DFT results

CsGdZnSe3 (Cmcm) by r2SCAN+rVV10 → bulk modulus K 28 GPa